First-principles data

YIn₂GaN₄ in Pm
functional: PET-OMAD-S (machine-learned potential)
remark: without LO-TO splitting
highest phonon wavenumber at q = 0 (without LO–TO splitting): 626 cm^-1

ScPt₉In₂ in P4/mmm
functional: r²SCAN
C_abs/V of a small sphere in water (400–700 nm): 11 μm²/μm³
C_abs/V of a small sphere in water (700–1350 nm): 4.1 μm²/μm³